| Formula | Space group | Method | Remark | Result |
|---|---|---|---|---|
| KIrZnH6 | P312 | DFT (r2SCAN) | - | E_hull 0.0 meV/atom; cohesive energy of the solid 2.89 eV/atom; density 4.68 g/cm³; ΔHf (incl. SOC) -0.283 eV/atom |
| monoclinic MoP2O7 | P21/c | r2SCAN+U | - | E_hull 0.0 meV/atom; density 3.30 g/cm³ |
| RbYGeS4 | P21/m | r2SCAN+rVV10 | - | E_hull 0.0 meV/atom; cohesive energy of the solid 4.55 eV/atom; density 3.46 g/cm³ |
| cubic perovskite RbMgF3 | Pm-3m | DFT (r2SCAN) | - | E_hull 0.0 meV/atom; cohesive energy of the solid 4.56 eV/atom; density 4.14 g/cm³ |
| orthorhombic ordered RbNa0.5Li0.5Se | Ibam | r2SCAN+rVV10 | - | E_hull 10 meV/atom; cohesive energy of the solid 2.98 eV/atom; density 3.52 g/cm³ |
| tetragonal antiperovskite Li2(OH)Cl | - | r2SCAN+rVV10 | - | E_hull 6 meV/atom; cohesive energy of the solid 3.80 eV/atom; density 1.96 g/cm³ |
| monoclinic CsKCdI4 | P21/m | r2SCAN+rVV10 | - | E_hull 6 meV/atom; cohesive energy of the solid 2.57 eV/atom; density 4.16 g/cm³; ΔHf (incl. SOC) -1.292 eV/atom |
| BaAgInSe3 | P21/m | r2SCAN+rVV10 | - | E_hull 53 meV/atom; cohesive energy of the solid 3.81 eV/atom; density 6.21 g/cm³ |
| orthorhombic Fr3IF2 | Immm | r2SCAN+rVV10 | - | E_hull 30 meV/atom; density 5.93 g/cm³; ΔHf (incl. SOC) -2.438 eV/atom |
| tetragonal DyLuCu2O2Se2 | P4mm | DFT (r2SCAN) | 4f levels left out | E_hull 25 meV/atom; density 8.48 g/cm³ |
| tetragonal KBa2Ga2F11 | I4/mmm | DFT (r2SCAN) | - | E_hull 11 meV/atom; cohesive energy of the solid 4.73 eV/atom; density 4.22 g/cm³ |
| triclinic C14H16O2 | P-1 | r2SCAN+rVV10 | - | E_hull 165 meV/atom; cohesive energy of the solid 4.87 eV/atom; density 1.42 g/cm³ |
| cubic Tl5GaF8 | F-43m | DFT (r2SCAN) | - | E_hull 94 meV/atom; cohesive energy of the solid 3.58 eV/atom; density 6.49 g/cm³; ΔHf (incl. SOC) -2.070 eV/atom |
| monoclinic HgPaI6 | C2/m | r2SCAN+rVV10 | - | E_hull 67 meV/atom; cohesive energy of the solid 2.82 eV/atom; density 5.99 g/cm³; ΔHf (incl. SOC) -0.770 eV/atom |
| monoclinic Ba4O3F2 | C2/m | DFT (r2SCAN) | - | E_hull 60 meV/atom; cohesive energy of the solid 5.22 eV/atom; density 5.00 g/cm³ |
| tetragonal Cs2ThIBr5 | I4mm | r2SCAN+rVV10 | - | E_hull 8 meV/atom; cohesive energy of the solid 3.87 eV/atom; density 4.74 g/cm³; ΔHf (incl. SOC) -2.001 eV/atom |